antifluorite Li2Te [Fm-3m] | GLLB-SC | calculated minimum direct band gap: 5.221 eV
rhombohedral Ti2Ta3Al2C3 [R-3m, #166] | r2SCAN meta-GGA | bulk elastic modulus: 193 GPa
monoclinic Fe2Ge3As3 [C2, #5] | r2SCAN meta-GGA | largest atom-resolved magnetic moment: 2.93 Bohr magnetons | magnetization: 0.00 T | min(E_non-FM) − EFM: -118.4 meV per magnetic atom
trigonal MgZnO2 [P3m1, #156] | DFT (PBEsol) | volume: 12 Å3/atom
tetragonal GaAlSb2 [P-4m2, #115], 4 GPa | DFT (PBEsol) | unit cell dimension a: 4.253 Å | unit-cell edge length c: 6.000 Å | ρ: 5.205 g cm⁻³ | average nearest-neighbor distance: 2.599 Å | smallest first-neighbour distance of gallium: 2.596 Å | longest center-to-vertex distance in the Ga coordination polyhedron: 2.596 Å
orthorhombic Mg6S3SeTe2 [Pmm2, #25] | MACE-MPA-0 (machine-learned potential) | G_VRH: 17.10 GPa | VRH-averaged elastic modulus E: 45.74 GPa | Poisson's ratio νH in the Hill approximation: 0.337 | longitudinal sound speed in the polycrystalline material: 4.900 km s⁻¹ | polycrystalline transverse sound velocity: 2.428 km s⁻¹ | elastic Debye temperature θD: 268.9 K
monoclinic W3MoGe2Si6 [C2/m, #12] | PET-OMat-S (machine-learned potential) | min. optical phonon freq. at Γ (imag. as negative): 99.45 cm-1
monoclinic CsZnSb [P2_1/c, #14] | HSE06 hybrid DFT | calculated Eg: 1.3 eV
YMgPb [I4/mmm] | anisotropic Eliashberg theory in r2SCAN | superconducting transition temperature from anisotropic Eliashberg theory with the r2SCAN functional: 0.0 K
orthorhombic AcCuSe2 [Pnma, #62] | r2SCAN meta-GGA | net magnetic moment μ: 0.0 μB per atom
Tl2HfS3 [P21/m] | r2SCAN+rVV10 | mh* along the heaviest direction: 1.30 mₑ | VB1–VB2 splitting at the VBM: 0.57 eV | minimum energy separation to the next conduction band for states near the CBM: 0.00 eV | minimum splitting between the top two valence bands near the VBM: 0.45 eV
hexagonal SrZn3O4 [P6_3mc, #186] | r2SCAN meta-GGA | net magnetic moment μ: 0.0 μB per atom
orthorhombic GaAlPSb [Pmm2, #25] | DFT (PBEsol) | bulk elastic modulus: 66 GPa
β-PtO2, temperature: 600, doping: 21 | r2SCAN meta-GGA | two-signed Seebeck coefficient at 600 K: 85 μV K⁻¹
triclinic HgTaI2Br5 [P1, #1] | r2SCAN+D4 | crystal lattice energy: 104.5 kJ/mol
orthorhombic LaYSeS2 [Cmc2_1, #36], temperature: 300 | Boltzmann equation in PET-MAD, on a structure that the potential relaxed and DFT didn't | proportion of lattice thermal conductivity due to interband phonon tunnelling at room temperature (Boltzmann transport, machine-learned interatomic potential): 4 % | relative weight of the four-phonon channel in the scattering of phonons that carry heat, from MLIP-based Boltzmann transport at room temperature: 8 % | Λ at κ_cum/κL = 0.5 (MLP-based phonon BTE, 300 K): 17.7 nm
trigonal InAlAsSb [P3m1, #156] | r2SCAN meta-GGA (remark: doubtful: it includes the strain energy of another functional's geometry) | formation energy: -0.3 eV/atom
orthorhombic LaTcSi [Pnma, #62] | r2SCAN meta-GGA | net magnetic moment μ: 0.0 μB per atom
trigonal HfBF [P-3m1, #164] | r2SCAN+rVV10 | ρ: 9.96 g cm⁻³ | decomposition energy (negative if stable): 177 meV atom⁻¹ | cohesive energy per atom: 6.71 eV/atom | total density of states (TDOS) at EF: 0.15 per eV per atom
Heusler YCu2In [Fm-3m, #225] | DFT-LDA | min. optical phonon freq. at Γ (imag. as negative): 112.0 cm-1
trigonal Ag2InScO4 [P-3m1, #164] | DFT (PBEsol) | bulk elastic modulus: 131 GPa
NaScPd2 [Fm-3m], (110) surface | DFT (PBE) | electron work function: 3.4 eV
AgHg(SeO4)2 [P-1] | r2SCAN meta-GGA | decomposition energy (negative if stable): 19 meV atom⁻¹
orthorhombic LiAl3CO3 [Cmc2_1, #36] | r2SCAN meta-GGA | volume: 11 Å3/atom
SmFeN2 [P3121] | r2SCAN linear response, Monte Carlo | T_N (linear response): 1668 K
cubic ScNi2Al [Fm-3m, #225] | r2SCAN meta-GGA | formation energy: -0.6 eV/atom
orthorhombic BaTa2S4 [Pmc2_1, #26] | r2SCAN meta-GGA | ρ: 6.72 g cm⁻³ | cohesive energy per atom: 5.84 eV/atom
B2 ZrRu [Pm-3m, #221], (001)-plane biaxial strain: -3% | DFT (PBEsol) | calculated Eg: 0.0 eV
NdCu2Ge2 [I4/mmm] | DFT (PBEsol) | formation energy: -0.6 eV/atom
ZnTe with 40% CdTe, doped with 10^17.25 cm⁻³ Li, grown at 620 °C with anion share 1 | HSE (33% exact exchange) defect energies in mass action | base-10 logarithm of the hole concentration per cm³: 17.21 | log10 of the number of compensating elementary charges per cm³: 13.79 | supersaturation in energy terms: -0.638 eV
orthorhombic GaTeBr [Pnnm, #58] | HSE06 hybrid DFT | calculated smallest valence-to-conduction band separation at the same k-point: 2.92 eV
ZrCl2 [Fm-3m] | r2SCAN meta-GGA | calculated Eg: 0.0 eV